Q: What does r2SCAN meta-GGA give for BaRu2Ga3 [Cmcm]?
A: The nearest neighbours (Ru–Ga) is 2.51 Å and the nearest neighbours (Ba–Ga) is 3.24 Å.